Formula & Space group & Theory & Remark & Total magnetic moment [μB/formula unit] \\
\hline
ScAsO4 & I4_1md, #109 & DFT (r2SCAN) & - & 0.00 \\
Cu2Co & I4/mmm, #139 & DFT-PBEsol & another spin order may be lower & 1.56 \\
MnMg2B6 & C2/m, #12 & DFT (r2SCAN) & another spin order may be lower & 3.33 \\
Zn3V4Y2N3 & C2/c, #15 & DFT (r2SCAN) & - & 0.00 \\
Fe5Sn2B & I4/mcm & DFT (r2SCAN) & - & 12.46 \\
RuCuHg2 & P4/mmm & DFT-PBE & another spin order may be lower & 1.07 \\
VMgSiO4 & Cmcm, #63 & r2SCAN+U & - & 0.00 \\
NiMgF4 & Cmmm, #65 & r2SCAN+U & - & 0.00 \\
Os2Al2Cu3SrO12 & Pn-3, #201 & r2SCAN+U & - & 3.0 \\
kesterite ZnAg2SiS4 & - & HSE06+D3 & - & 0.00 \\
Ni3Co4Ir & P3m1, #156 & HSE12s & doubtful: the run may have ended in a false, metastable or unconverged electronic or spin state; another spin order may be lower & 11.70 \\
RbB2F7 & P2_1, #4 & r2SCAN+rVV10 & - & 0.00 \\
Ir9FeSc2 & P4/mmm, #123 & DFT (r2SCAN) & - & 0.00 \\
CdPtLa & Cmcm, #63 & DFT (r2SCAN) & - & 0.00 \\
Mn2Na2PAs & P4mm, #99 & DFT-PBEsol & - & 0.00 \\
Mn2HfMoO8 & Cmmm & HSE12s & another spin order may be lower & 8.00 \\